First-principles data

Calculations on TaVGeC in P-6m2 with DFT (r2SCAN) (remark: metallic, and in good metals electrons carry most of the heat) yield a Pugh's ratio B/G of 1.96, a longitudinal sound velocity of 5.85 km s⁻¹, a transverse sound velocity of 3.22 km s⁻¹, a Debye sound velocity vD of 3.59 km s⁻¹, a ΘD of 455 K and a minimum lattice thermal conductivity of 1.2 W/(m·K). With DFT (r2SCAN), we obtain for RuBiSrO6 in P-31c a Pugh's ratio B/G of 2.26, a longitudinal sound velocity of 4.89 km s⁻¹, a transverse sound velocity of 2.58 km s⁻¹, a Debye sound velocity vD of 2.89 km s⁻¹, a ΘD of 349 K and a minimum lattice thermal conductivity of 0.92 W/(m·K). Calculations on Y3Mg3PdZn2 in P-62m with DFT (r2SCAN) (remark: metallic, and in good metals electrons carry most of the heat) yield a Pugh's ratio B/G of 2.36, a longitudinal sound velocity of 4.57 km s⁻¹, a transverse sound velocity of 2.38 km s⁻¹, a Debye sound velocity vD of 2.66 km s⁻¹, a ΘD of 281 K and a minimum lattice thermal conductivity of 0.65 W/(m·K). With r²SCAN+rVV10, we obtain for SnAgSb in F-43m a Pugh's ratio B/G of 11.5, a longitudinal sound velocity of 3.09 km s⁻¹, a transverse sound velocity of 0.87 km s⁻¹, a Debye sound velocity vD of 0.99 km s⁻¹, a ΘD of 99 K and a minimum lattice thermal conductivity of 0.31 W/(m·K).